Calculated properties

bismuth arsenate (I41/amd) | r2SCAN+rVV10 | self-trapping energy for holes: 0.14 eV | hole polaron level above the VBM: 1.04 eV
ordered SrAg2In0.5Ga1.5 (P-4m2) | r2SCAN | distance between the nearest silver and gallium atoms: 2.60 Å | distance between the nearest silver and indium atoms: 2.78 Å | distance between the nearest strontium and silver atoms: 3.43 Å
LaZrO2N (Pnma), at 600 K | r2SCAN | phonon thermal conductivity: 2.1 W m⁻¹ K⁻¹ | kL (no isotope scattering): 2.1 W m⁻¹ K⁻¹ | phonon thermal conductivity κph in grains of size 100 nm: 1.9 W m⁻¹ K⁻¹ | phonon thermal diffusivity: 0.77 mm²/s | CV: 2.78 MJ/(m³ K) | heat-capacity-weighted mean anharmonic linewidth relative to frequency (%): 7.9
Tl2PbGeCl6 (C2/m) | r2SCAN+rVV10 shifted to the HSE06 gap | n(0): 2.16 | high-frequency dielectric constant ε∞: 4.68 | refractive index n (λ = 589 nm): 2.30 | optical birefringence (λ → ∞): 0.052 | birefringence (λ = 589 nm): 0.067 | lowest photon energy with direct absorption coefficient α_dir ≥ 1 μm⁻¹: 2.70 eV
Zn11GaSn (C2/m) | r2SCAN | spectral reflectance R(λ) at 450 nm: 88 % | spectral reflectance R(λ) at 550 nm: 87 % | spectral reflectance R(λ) at 633 nm: 87 % | spectral reflectance R(λ) at 650 nm: 87 %
cubic barium zirconate, Nb_Zr center | HSE06 | (+1/0) CTL above the VBM: 3.89 eV | donor ionization energy (+1/0): 0.80 eV | acceptor ionization energy (0/-1): 4.32 eV | (0/-1) CTL below the CBM: 0.37 eV
P63/mmc Zr(0001) on Fm-3m BaO(100) | r2SCAN+rVV10 with HSE06 band edges (remark: this method failed a lab check: a barrier's change between two metals on one substrate) | n-SBH: 0.0708 eV | p-SBH: 3.16 eV
Y5Ru2Bi (I4/mcm) | r2SCAN | resistivity–mean free path product along the worst axis: 26.9 ×10⁻¹⁶ Ω m²
HfIrPdZn (I-4m2) | r2SCAN | absorptive part ε2 of the interband dielectric function averaged from 800 to 2500 nm: 26
NiIr7 (Fm-3m) | r2SCAN (remark: without LO-TO splitting) | ω_max(Γ): 212 cm⁻¹
bismuth metaphosphate (P21/c) | r2SCAN | mass-specific isochoric heat capacity at 298 K: 0.463 J/(g K)
BaLaAlO4 (P21/m) | r2SCAN | Al 3p orbital occupancy per atom: 0.7 | normalized first moment of the occupied Al 3p projected density of states about the VBM: -2.43 eV | O 2p orbital occupancy per atom: 5.1 | normalized first moment of the occupied O 2p projected density of states about the VBM: -1.46 eV